DFT results

Compound & Space group & Theory & Phonon contribution to the entropy (T = 50 K) [J/(mol K)] & Phonon contribution to the entropy (T = 100 K) [J/(mol K)] & Phonon contribution to the entropy (T = 200 K) [J/(mol K)] & Phonon contribution to the entropy (T = 298 K) [J/(mol K)] & Phonon contribution to the entropy (T = 600 K) [J/(mol K)] & Phonon contribution to the entropy (T = 1000 K) [J/(mol K)] \\
\hline
CdBi2PbO6 & R3, No. 146 & r2SCAN & 37 & 96 & 199 & 279 & 439 & 563 \\